According to r2SCAN+rVV10, Ag2Ba2AsP (P-6m2, no. 187) has an rms thermal displacement of Ba atoms parallel to c at 298 K of 0.095 Å, an rms displacement of Ba perpendicular to c at 298 K of 0.098 Å, an rms thermal displacement of Ag atoms parallel to c at 298 K of 0.112 Å, an rms displacement of Ag perpendicular to c at 298 K of 0.102 Å, an rms thermal displacement of As atoms parallel to c at 298 K of 0.129 Å and an rms displacement of As perpendicular to c at 298 K of 0.084 Å.

At the r2SCAN level, GaAg2BO4 (I-4, no. 82) shows an rms thermal displacement of O atoms parallel to c at 298 K of 0.107 Å and an rms displacement of O perpendicular to c at 298 K of 0.094 Å.

According to r2SCAN, SnSr2O2Se2 (C2/m, no. 12) has a root mean square displacement (RMSD) of O along the crystallographic a axis at 298 K of 0.080 Å, a √⟨u_b²⟩ of O at 298 K of 0.099 Å, an rms thermal displacement of O atoms parallel to c at 298 K of 0.102 Å, a root mean square displacement (RMSD) of Se along the crystallographic a axis at 298 K of 0.105 Å, a √⟨u_b²⟩ of Se at 298 K of 0.101 Å and an rms thermal displacement of Se atoms parallel to c at 298 K of 0.093 Å.

At the r2SCAN+rVV10 level, AlGaMgSe4 (I-4, no. 82) shows an rms thermal displacement of Se atoms parallel to c at 298 K of 0.107 Å and an rms displacement of Se perpendicular to c at 298 K of 0.106 Å.

According to r2SCAN, ZnHo2S4 (Pnma, no. 62) has a root mean square displacement (RMSD) of S along the crystallographic a axis at 298 K of 0.097 Å, a √⟨u_b²⟩ of S at 298 K of 0.097 Å and an rms thermal displacement of S atoms parallel to c at 298 K of 0.094 Å.

According to r2SCAN, Sr3CaO4 (Cmmm) has a root mean square displacement (RMSD) of O along the crystallographic a axis at 298 K of 0.086 Å, a √⟨u_b²⟩ of O at 298 K of 0.087 Å and an rms thermal displacement of O atoms parallel to c at 298 K of 0.087 Å.

According to r2SCAN+U, orthorhombic Nb2Ni4O9 (Pbcn, no. 60) has a root mean square displacement (RMSD) of Ni along the crystallographic a axis at 298 K of 0.068 Å, a √⟨u_b²⟩ of Ni at 298 K of 0.064 Å, an rms thermal displacement of Ni atoms parallel to c at 298 K of 0.071 Å, a root mean square displacement (RMSD) of Nb along the crystallographic a axis at 298 K of 0.059 Å, a √⟨u_b²⟩ of Nb at 298 K of 0.061 Å and an rms thermal displacement of Nb atoms parallel to c at 298 K of 0.054 Å.

According to r2SCAN+rVV10, BeZn3Te4 (I-42m, no. 121) has an rms thermal displacement of Zn atoms parallel to c at 298 K of 0.115 Å, an rms displacement of Zn perpendicular to c at 298 K of 0.115 Å, an rms thermal displacement of Be atoms parallel to c at 298 K of 0.110 Å, an rms displacement of Be perpendicular to c at 298 K of 0.112 Å, an rms thermal displacement of Te atoms parallel to c at 298 K of 0.096 Å and an rms displacement of Te perpendicular to c at 298 K of 0.097 Å.

According to r2SCAN, BiLaO3 (Pnma, no. 62) has a root mean square displacement (RMSD) of O along the crystallographic a axis at 298 K of 0.113 Å, a √⟨u_b²⟩ of O at 298 K of 0.124 Å and an rms thermal displacement of O atoms parallel to c at 298 K of 0.104 Å.

At the r2SCAN level, LaHf2F11 (Ibam) shows a root mean square displacement (RMSD) of La along the crystallographic a axis at 298 K of 0.073 Å, a √⟨u_b²⟩ of La at 298 K of 0.072 Å, an rms thermal displacement of La atoms parallel to c at 298 K of 0.069 Å, a root mean square displacement (RMSD) of Hf along the crystallographic a axis at 298 K of 0.057 Å, a √⟨u_b²⟩ of Hf at 298 K of 0.061 Å and an rms thermal displacement of Hf atoms parallel to c at 298 K of 0.085 Å.

According to r2SCAN, Ruddlesden-Popper Ti2Ca3O7 has a root mean square displacement (RMSD) of O along the crystallographic a axis at 298 K of 0.081 Å, a √⟨u_b²⟩ of O at 298 K of 0.084 Å and an rms thermal displacement of O atoms parallel to c at 298 K of 0.087 Å.

According to r2SCAN+rVV10, AuSrBaN (Cmcm, no. 63) has a root mean square displacement (RMSD) of Ba along the crystallographic a axis at 298 K of 0.103 Å, a √⟨u_b²⟩ of Ba at 298 K of 0.108 Å, an rms thermal displacement of Ba atoms parallel to c at 298 K of 0.122 Å, a root mean square displacement (RMSD) of Sr along the crystallographic a axis at 298 K of 0.097 Å, a √⟨u_b²⟩ of Sr at 298 K of 0.107 Å and an rms thermal displacement of Sr atoms parallel to c at 298 K of 0.092 Å.

At the r2SCAN+U+rVV10 level, Cs3CoCl5 (I4/mcm) shows an rms thermal displacement of Cs atoms parallel to c at 298 K of 0.169 Å, an rms displacement of Cs perpendicular to c at 298 K of 0.160 Å, an rms thermal displacement of Co atoms parallel to c at 298 K of 0.129 Å, an rms displacement of Co perpendicular to c at 298 K of 0.152 Å, an rms thermal displacement of Cl atoms parallel to c at 298 K of 0.175 Å and an rms displacement of Cl perpendicular to c at 298 K of 0.177 Å.

At the r2SCAN+U level, CuCr3P4O16 (Pm, no. 6) shows a root mean square displacement (RMSD) of Cu along the crystallographic a axis at 298 K of 0.071 Å, a √⟨u_b²⟩ of Cu at 298 K of 0.071 Å, an rms thermal displacement of Cu atoms parallel to c at 298 K of 0.068 Å, a root mean square displacement (RMSD) of Cr along the crystallographic a axis at 298 K of 0.061 Å, a √⟨u_b²⟩ of Cr at 298 K of 0.060 Å and an rms thermal displacement of Cr atoms parallel to c at 298 K of 0.061 Å.

According to r2SCAN+rVV10, Ba5Te4Se (Immm, no. 71) has a root mean square displacement (RMSD) of Ba along the crystallographic a axis at 298 K of 0.110 Å, a √⟨u_b²⟩ of Ba at 298 K of 0.115 Å, an rms thermal displacement of Ba atoms parallel to c at 298 K of 0.111 Å, a root mean square displacement (RMSD) of Te along the crystallographic a axis at 298 K of 0.112 Å, a √⟨u_b²⟩ of Te at 298 K of 0.111 Å and an rms thermal displacement of Te atoms parallel to c at 298 K of 0.111 Å.

At the r2SCAN level, Sr2ZnO6H6 (P2_1/c, no. 14) shows a root mean square displacement (RMSD) of O along the crystallographic a axis at 298 K of 0.120 Å, a √⟨u_b²⟩ of O at 298 K of 0.108 Å, an rms thermal displacement of O atoms parallel to c at 298 K of 0.108 Å, a root mean square displacement (RMSD) of H along the crystallographic a axis at 298 K of 0.162 Å, a √⟨u_b²⟩ of H at 298 K of 0.168 Å and an rms thermal displacement of H atoms parallel to c at 298 K of 0.151 Å.

According to r2SCAN+rVV10, Sr2Ca2Sb2O (I4/mmm) has an rms thermal displacement of Sr atoms parallel to c at 298 K of 0.102 Å, an rms displacement of Sr perpendicular to c at 298 K of 0.098 Å, an rms thermal displacement of Ca atoms parallel to c at 298 K of 0.097 Å, an rms displacement of Ca perpendicular to c at 298 K of 0.087 Å, an rms thermal displacement of Sb atoms parallel to c at 298 K of 0.087 Å and an rms displacement of Sb perpendicular to c at 298 K of 0.088 Å.

According to r2SCAN, Nb2SrO4 (Pbcm, no. 57) has a root mean square displacement (RMSD) of O along the crystallographic a axis at 298 K of 0.066 Å, a √⟨u_b²⟩ of O at 298 K of 0.067 Å and an rms thermal displacement of O atoms parallel to c at 298 K of 0.068 Å.

At the r2SCAN+rVV10 level, BeSiSb2 (I-42d) shows an rms thermal displacement of Be atoms parallel to c at 298 K of 0.100 Å, an rms displacement of Be perpendicular to c at 298 K of 0.101 Å, an rms thermal displacement of Si atoms parallel to c at 298 K of 0.088 Å, an rms displacement of Si perpendicular to c at 298 K of 0.089 Å, an rms thermal displacement of Sb atoms parallel to c at 298 K of 0.086 Å and an rms displacement of Sb perpendicular to c at 298 K of 0.087 Å.

At the r2SCAN level, Ru3W (P-6m2, no. 187) shows an rms thermal displacement of W atoms parallel to c at 298 K of 0.060 Å, an rms displacement of W perpendicular to c at 298 K of 0.060 Å, an rms thermal displacement of Ru atoms parallel to c at 298 K of 0.057 Å and an rms displacement of Ru perpendicular to c at 298 K of 0.054 Å.

According to r2SCAN+rVV10, Bi2Sr3Te2S4 (R-3m, no. 166) has an rms thermal displacement of S atoms parallel to c at 298 K of 0.103 Å and an rms displacement of S perpendicular to c at 298 K of 0.099 Å.

According to r2SCAN+rVV10, MoCdTeO6 (P-42_1m, no. 113) has an rms thermal displacement of O atoms parallel to c at 298 K of 0.126 Å and an rms displacement of O perpendicular to c at 298 K of 0.115 Å.

According to r2SCAN+rVV10, SnCaI4 (C2/m, no. 12) has a root mean square displacement (RMSD) of I along the crystallographic a axis at 298 K of 0.152 Å, a √⟨u_b²⟩ of I at 298 K of 0.149 Å and an rms thermal displacement of I atoms parallel to c at 298 K of 0.160 Å.

According to r2SCAN, AgPS2 (R-3, no. 148) has an rms thermal displacement of Ag atoms parallel to c at 298 K of 0.169 Å, an rms displacement of Ag perpendicular to c at 298 K of 0.160 Å, an rms thermal displacement of P atoms parallel to c at 298 K of 0.127 Å, an rms displacement of P perpendicular to c at 298 K of 0.116 Å, an rms thermal displacement of S atoms parallel to c at 298 K of 0.144 Å and an rms displacement of S perpendicular to c at 298 K of 0.114 Å.

At the r2SCAN level, TaAg3S4 (Pmn2_1, no. 31) shows a root mean square displacement (RMSD) of Ag along the crystallographic a axis at 298 K of 0.240 Å, a √⟨u_b²⟩ of Ag at 298 K of 0.226 Å, an rms thermal displacement of Ag atoms parallel to c at 298 K of 0.194 Å, a root mean square displacement (RMSD) of Ta along the crystallographic a axis at 298 K of 0.125 Å, a √⟨u_b²⟩ of Ta at 298 K of 0.121 Å and an rms thermal displacement of Ta atoms parallel to c at 298 K of 0.121 Å.

At the r2SCAN+U level, CoGaB2O6 (R-3, no. 148) shows an rms thermal displacement of O atoms parallel to c at 298 K of 0.070 Å and an rms displacement of O perpendicular to c at 298 K of 0.057 Å.

According to r2SCAN, InY3O6 (Cmc2_1, no. 36) has a root mean square displacement (RMSD) of O along the crystallographic a axis at 298 K of 0.084 Å, a √⟨u_b²⟩ of O at 298 K of 0.081 Å and an rms thermal displacement of O atoms parallel to c at 298 K of 0.078 Å.

According to r2SCAN, Hf5BN4 (I4/m, no. 87) has an rms thermal displacement of Hf atoms parallel to c at 298 K of 0.052 Å, an rms displacement of Hf perpendicular to c at 298 K of 0.052 Å, an rms thermal displacement of B atoms parallel to c at 298 K of 0.057 Å, an rms displacement of B perpendicular to c at 298 K of 0.058 Å, an rms thermal displacement of N atoms parallel to c at 298 K of 0.061 Å and an rms displacement of N perpendicular to c at 298 K of 0.061 Å.

According to r2SCAN+rVV10, Ba2Sr2Bi2O (I4/mmm) has an rms thermal displacement of Ba atoms parallel to c at 298 K of 0.131 Å, an rms displacement of Ba perpendicular to c at 298 K of 0.110 Å, an rms thermal displacement of Sr atoms parallel to c at 298 K of 0.110 Å, an rms displacement of Sr perpendicular to c at 298 K of 0.096 Å, an rms thermal displacement of Bi atoms parallel to c at 298 K of 0.099 Å and an rms displacement of Bi perpendicular to c at 298 K of 0.103 Å.

According to r2SCAN, W2BaTeO9 (P2_1, no. 4) has a root mean square displacement (RMSD) of Ba along the crystallographic a axis at 298 K of 0.142 Å, a √⟨u_b²⟩ of Ba at 298 K of 0.103 Å, an rms thermal displacement of Ba atoms parallel to c at 298 K of 0.094 Å, a root mean square displacement (RMSD) of W along the crystallographic a axis at 298 K of 0.081 Å, a √⟨u_b²⟩ of W at 298 K of 0.076 Å and an rms thermal displacement of W atoms parallel to c at 298 K of 0.071 Å.

According to r2SCAN, CrN2 (P-6m2, no. 187) has an rms thermal displacement of Cr atoms parallel to c at 298 K of 0.036 Å, an rms displacement of Cr perpendicular to c at 298 K of 0.041 Å, an rms thermal displacement of N atoms parallel to c at 298 K of 0.044 Å and an rms displacement of N perpendicular to c at 298 K of 0.054 Å.

At the r2SCAN level, Sr2ZnGe2O7 (P-421m) shows an rms thermal displacement of Sr atoms parallel to c at 298 K of 0.092 Å, an rms displacement of Sr perpendicular to c at 298 K of 0.102 Å, an rms thermal displacement of Zn atoms parallel to c at 298 K of 0.098 Å, an rms displacement of Zn perpendicular to c at 298 K of 0.083 Å, an rms thermal displacement of Ge atoms parallel to c at 298 K of 0.072 Å and an rms displacement of Ge perpendicular to c at 298 K of 0.079 Å.